Calculated properties

When LaRh2Ga (R-3m) is calculated with r2SCAN, the La 5d projected DOS at the Fermi level (states/eV per La atom) is 0.44, the La 4f projected DOS at the Fermi level (states/eV per La atom) is 0.039, the Rh 4d projected DOS at the Fermi level (states/eV per Rh atom) is 0.34, the Ga 4s projected DOS at the Fermi level (states/eV per Ga atom) is 0.038 and the Ga 4p projected DOS at the Fermi level (states/eV per Ga atom) is 0.32.
When Pd2La3Ge4 (#12) is calculated with r2SCAN, the La 5d projected DOS at the Fermi level (states/eV per La atom) is 0.59, the La 4f projected DOS at the Fermi level (states/eV per La atom) is 0.068, the Pd 4d projected DOS at the Fermi level (states/eV per Pd atom) is 0.26, the Ge 4s projected DOS at the Fermi level (states/eV per Ge atom) is 0.014 and the Ge 4p projected DOS at the Fermi level (states/eV per Ge atom) is 0.42.
We ran r2SCAN on SnNbRu2 (#139) and found that its Ru 4d projected DOS at the Fermi level (states/eV per Ru atom) is 0.47, its Nb 4d projected DOS at the Fermi level (states/eV per Nb atom) is 0.50, its Sn 5s projected DOS at the Fermi level (states/eV per Sn atom) is 0.023 and its Sn 5p projected DOS at the Fermi level (states/eV per Sn atom) is 0.13.
When Zr2RhPd (Pmc21) is calculated with r2SCAN, the Zr 4d projected DOS at the Fermi level (states/eV per Zr atom) is 1.00, the Rh 4d projected DOS at the Fermi level (states/eV per Rh atom) is 0.25 and the Pd 4d projected DOS at the Fermi level (states/eV per Pd atom) is 0.14.
We ran r2SCAN on Sn4ZnMn (#140) and found that its Mn 3d projected DOS at the Fermi level (states/eV per Mn atom) is 0.79, its Zn 3d projected DOS at the Fermi level (states/eV per Zn atom) is 0.014, its Sn 5s projected DOS at the Fermi level (states/eV per Sn atom) is 0.059 and its Sn 5p projected DOS at the Fermi level (states/eV per Sn atom) is 0.40.
We ran r2SCAN on NiBaSi (#62) and found that its Ba 5d projected DOS at the Fermi level (states/eV per Ba atom) is 0.49, its Ni 3d projected DOS at the Fermi level (states/eV per Ni atom) is 0.68 and its Si 3p projected DOS at the Fermi level (states/eV per Si atom) is 0.61.
We ran r2SCAN on NiMgY2 (#123) and found that its Y 4d projected DOS at the Fermi level (states/eV per Y atom) is 0.74 and its Ni 3d projected DOS at the Fermi level (states/eV per Ni atom) is 0.51.
We ran r2SCAN on TiVPt2 (P4/mmm) and found that its Ti 3d projected DOS at the Fermi level (states/eV per Ti atom) is 0.63, its V 3d projected DOS at the Fermi level (states/eV per V atom) is 0.82 and its Pt 5d projected DOS at the Fermi level (states/eV per Pt atom) is 0.18.
When SnPd2LaSb (#129) is calculated with r2SCAN, the Sb 5p projected DOS at the Fermi level (states/eV per Sb atom) is 0.38.
We ran r2SCAN on Cu12GeSi3 (P4/mmm) and found that its Cu 3d projected DOS at the Fermi level (states/eV per Cu atom) is 0.098, its Ge 4s projected DOS at the Fermi level (states/eV per Ge atom) is 0.092, its Ge 4p projected DOS at the Fermi level (states/eV per Ge atom) is 0.45 and its Si 3p projected DOS at the Fermi level (states/eV per Si atom) is 0.44.
When Cu5SrAs2 (#71) is calculated with r2SCAN, the Sr 4d projected DOS at the Fermi level (states/eV per Sr atom) is 0.32, the Cu 3d projected DOS at the Fermi level (states/eV per Cu atom) is 0.12, the As 4s projected DOS at the Fermi level (states/eV per As atom) is 0.026 and the As 4p projected DOS at the Fermi level (states/eV per As atom) is 0.42.
When AlInSc4N2 (#187) is calculated with r2SCAN, the Sc 3d projected DOS at the Fermi level (states/eV per Sc atom) is 0.81, the In 5s projected DOS at the Fermi level (states/eV per In atom) is 0.046, the In 5p projected DOS at the Fermi level (states/eV per In atom) is 0.26, the Al 3p projected DOS at the Fermi level (states/eV per Al atom) is 0.32 and the N 2p projected DOS at the Fermi level (states/eV per N atom) is 0.026.
When Bi3ScBa (#57) is calculated with r2SCAN+rVV10, the Ba 5d projected DOS at the Fermi level (states/eV per Ba atom) is 0.47, the Sc 3d projected DOS at the Fermi level (states/eV per Sc atom) is 0.66, the Bi 6s projected DOS at the Fermi level (states/eV per Bi atom) is 0.021 and the Bi 6p projected DOS at the Fermi level (states/eV per Bi atom) is 0.43.
We ran r2SCAN on Ni4ZrAs2 (#136) and found that its Zr 4d projected DOS at the Fermi level (states/eV per Zr atom) is 0.95, its Ni 3d projected DOS at the Fermi level (states/eV per Ni atom) is 0.84, its As 4s projected DOS at the Fermi level (states/eV per As atom) is 0.031 and its As 4p projected DOS at the Fermi level (states/eV per As atom) is 0.28.
We ran r2SCAN on Zn2ZrGe2 (#63) and found that its Zr 4d projected DOS at the Fermi level (states/eV per Zr atom) is 0.46, its Zn 3d projected DOS at the Fermi level (states/eV per Zn atom) is 0.011, its Ge 4s projected DOS at the Fermi level (states/eV per Ge atom) is 0.051 and its Ge 4p projected DOS at the Fermi level (states/eV per Ge atom) is 0.23.
We ran r2SCAN+U+rVV10 on Cu4Sr3RbCl12 (#155) and found that its Sr 4d projected DOS at the Fermi level (states/eV per Sr atom) is 0.052, its Cu 3d projected DOS at the Fermi level (states/eV per Cu atom) is 2.12 and its Cl 3p projected DOS at the Fermi level (states/eV per Cl atom) is 0.34.
We ran r2SCAN on BiPd5Sc6 (#71) and found that its Sc 3d projected DOS at the Fermi level (states/eV per Sc atom) is 0.59, its Pd 4d projected DOS at the Fermi level (states/eV per Pd atom) is 0.17, its Bi 6s projected DOS at the Fermi level (states/eV per Bi atom) is 0.019 and its Bi 6p projected DOS at the Fermi level (states/eV per Bi atom) is 0.19.
When Al2IrLa (#166) is calculated with r2SCAN, the La 5d projected DOS at the Fermi level (states/eV per La atom) is 1.08, the La 4f projected DOS at the Fermi level (states/eV per La atom) is 0.10, the Ir 5d projected DOS at the Fermi level (states/eV per Ir atom) is 0.51 and the Al 3p projected DOS at the Fermi level (states/eV per Al atom) is 0.41.
We ran r2SCAN on Al4CuRh3 (#47) and found that its Rh 4d projected DOS at the Fermi level (states/eV per Rh atom) is 0.54, its Cu 3d projected DOS at the Fermi level (states/eV per Cu atom) is 0.14 and its Al 3p projected DOS at the Fermi level (states/eV per Al atom) is 0.22.
We ran r2SCAN+U+rVV10 on NaTl3Mn2Br9 (P-3m1) and found that its Tl 6s projected DOS at the Fermi level (states/eV per Tl atom) is 0.00, its Tl 6p projected DOS at the Fermi level (states/eV per Tl atom) is 0.00, its Mn 3d projected DOS at the Fermi level (states/eV per Mn atom) is 0.24 and its Br 4p projected DOS at the Fermi level (states/eV per Br atom) is 0.15.
We ran r2SCAN on Sn4PdCo2 (#166) and found that its Co 3d projected DOS at the Fermi level (states/eV per Co atom) is 0.99, its Pd 4d projected DOS at the Fermi level (states/eV per Pd atom) is 0.23, its Sn 5s projected DOS at the Fermi level (states/eV per Sn atom) is 0.043 and its Sn 5p projected DOS at the Fermi level (states/eV per Sn atom) is 0.29.
When Ag2SnBi (P4/mmm) is calculated with r2SCAN, the Ag 4d projected DOS at the Fermi level (states/eV per Ag atom) is 0.053, the Sn 5s projected DOS at the Fermi level (states/eV per Sn atom) is 0.085, the Sn 5p projected DOS at the Fermi level (states/eV per Sn atom) is 0.46, the Bi 6s projected DOS at the Fermi level (states/eV per Bi atom) is 0.016 and the Bi 6p projected DOS at the Fermi level (states/eV per Bi atom) is 0.62.
We ran r2SCAN on Ni6Y12P (#204) and found that its Y 4d projected DOS at the Fermi level (states/eV per Y atom) is 1.03, its Ni 3d projected DOS at the Fermi level (states/eV per Ni atom) is 0.45 and its P 3p projected DOS at the Fermi level (states/eV per P atom) is 0.22.
When PdMg2Sr2 (#15) is calculated with r2SCAN, the Sr 4d projected DOS at the Fermi level (states/eV per Sr atom) is 0.82 and the Pd 4d projected DOS at the Fermi level (states/eV per Pd atom) is 0.13.